Calculated properties

We ran r2SCAN+rVV10 on a-Ge$_{10}$S$_{74}$Te$_{11}$Se$_{5}$ (remark: a learned potential made the glass) and found that its density is 2.886 g/cm³, its Young's modulus is 12.957 GPa, its mean coordination is 2.223, its mean bond length is 2.225 Å and its formation energy is -0.001 eV/atom.